formula & space group & system & theory & remark & result & experiment \\
\hline
AcAlNpO$_{6}$ & P312, #149 & - & r2SCAN shifted to the HSE06 gap & - & onset of direct absorption at 1 per μm 3.72 eV; computed onset above band gap 0.14 eV; onset of direct absorption at 10 per μm 4.59 eV; direct absorption at 589 nm 0.00 per μm; efficiency of an ideal solar cell 0.5 μm thick by direct absorption 0.4 % & - \\
wurtzite aluminium phosphide & P6$_{3}$mc, #186 & +0.8% biaxial strain in the (0001) plane & GLLB-SC & - & computed band gap 3.29 eV & unstrained AlP (phase not stated): band gap = 2.45 eV (approximate) \\
monoclinic gallia & - & Be$_{\mathrm{Ga}}$–Be$_{\mathrm{Ga}}$ & HSE & the host may rearrange around Be_Ga–Be_Ga(+1) & net spin moment (charge +1) 1 μB & - \\
ordered Ag$_{2}$Se$_{0.5}$S$_{0.5}$ & P4mm, #99 & - & r²SCAN & - & electron density of states mass 0.28 m_e; effective density of conduction states at 300 K 3.7e+18 per cm³; distance to the next conduction band 0.70 eV; hole mass 0.50 m_e; hole density of states mass 0.87 m_e; effective density of valence states at 300 K 2e+19 per cm³ & - \\
Al$_{2}$SnO$_{5}$ & P2/m, #10 & - & r²SCAN & - & volume 13.1 Å³ per atom & - \\
Sr$_{2}$Au$_{2}$SbP & P$\bar{6}$m2, #187 & - & r2SCAN+rVV10 & - & energy of formation -0.97 eV per atom & - \\
Cs$_{2}$CdVBr$_{6}$ & Fm$\bar{3}$m, #225 & - & r2SCAN+U+rVV10 & - & distance to the next valence band of its spin 0.03 eV & - \\
HfOsIrAl & F$\bar{4}$3m, #216 & - & GGA-PBEsol & - & volume 15.3 Å³ per atom & - \\
Mn8N & I4/mmm & - & r²SCAN & - & states at the Fermi level per eV per atom of its element (Mn 3d) 0.52; states at the Fermi level per eV per atom of its element (N 2p) 0.073 & - \\
TlCdF3 & Pm-3m & - & HSE & - & onset of strong absorption (10 per μm) 5.631 eV; reflectance at 589 nm 6.168 %; refractive index at 589 nm 1.661; extinction coefficient at 589 nm 0.000; refractive index at 193 nm 2.239; extinction coefficient at 193 nm 0.486 & - \\
TiC(100) with an AuSn(10$\bar{1}$1) overlayer & - & - & r2SCAN+rVV10 & - & work of separation 1.78 J/m²; shortest distance across 2.22 Å; contact potential -0.27 eV & - \\
Ta7CrFe8Sb8 & F-43m & - & r²SCAN & - & volume 17.2 Å³ per atom & - \\
Fm-3m Co2FeAl(110) on P-4m2 AlInAs2(100) [zincblende (110)] & - & - & r2SCAN+rVV10 & this method failed a lab check: work of separation & work of separation 2.39 J/m² & - \\
YMo$_{2}$Fe$_{2}$ & I4/mmm, #139 & - & r²SCAN & - & resistivity times mean free path along worst axis 15.7 ×10⁻¹⁶ Ω m² & - \\
Ru2TiSi & Fm-3m & electrons & HSE06 + SOC & - & Seebeck coefficient at 900 K (doping 1e+18 per cm³) -172 μV/K; Seebeck coefficient at 900 K (doping 1e+19 per cm³) -426 μV/K; Seebeck coefficient at 900 K (doping 1e+20 per cm³) -250 μV/K; Seebeck coefficient at 900 K (doping 1e+21 per cm³) -122 μV/K & - \\
MgGe$_{2}$Se$_{3}$ & Immm, #71 & - & r2SCAN + SOC & The undoped crystal's own electrons and holes change the coefficient by 10 μV/K or more up to 10¹⁹ per cm³ at 900 K, and the second set's often at heavier doping and lower temperature too. Those values hang on the gap, and on giving electrons and holes the same relaxation time. r2SCAN usually makes a gap too narrow. HSE06 gives these bands a gap of 0.88 eV & undoped carriers of each sign (600 K) 4.8e+16 per cm³; undoped carriers of each sign (900 K) 1e+18 per cm³ & - \\
Ca$_{0.511}$Sn$_{0.489}$Te & Fm$\bar{3}$m, #225 & substitutionally disordered alloy & r2SCAN+rVV10 & - & volume 32.2 Å³ per atom & - \\
Ca$_{4}$LaY$_{3}$Ir$_{4}$Zn$_{4}$ & C2, #5 & - & optB88-vdW & doubtful: it includes the strain energy of another functional's geometry & energy of formation -0.55 eV per atom & - \\
CdSb$_{2}$ & I4$_{1}$22, #98 & electrons as charge carriers & HSE06 + SOC & - & Seebeck coefficient at 900 K (doping 1e+18 per cm³) -147 μV/K; Seebeck coefficient at 900 K (doping 1e+19 per cm³) -217 μV/K; Seebeck coefficient at 900 K (doping 1e+20 per cm³) -110 μV/K & - \\
hexagonal lanthanum(III) chloride & - & at 600 K & r2SCAN+rVV10 & - & cubic forces at classical thermal displacements percent of harmonic 25; four phonon percent of heat carrying phonons scattering 9; tunnelling percent of conductivity 17 & - \\
Na$_{2}$CaPuCl$_{8}$ & P2/m, #10 & - & r2SCAN+rVV10 & - & effective density of valence states at 300 K 5.7e+20 per cm³; distance to the next valence band of its spin 0.09 eV; distance to the valence top of the other spin 0.02 eV & - \\
cubic perovskite BaNbO3 & Pm-3m & at 15 GPa & PBEsol+DMFT & - & computed band gap 0.00 eV & - \\
K$_{3}$GaH$_{6}$ & Cmc2$_{1}$, #36 & - & r²SCAN & - & volume 17.4 Å³ per atom & - \\
CuAuSe4 & P21/m & F on Se's site, site 2e at 0.65 0.25 0.07, in the growth that favours it most & r2SCAN with HSE06 band edges & - & formation energy with Fermi level in mid gap 1.42 eV & - \\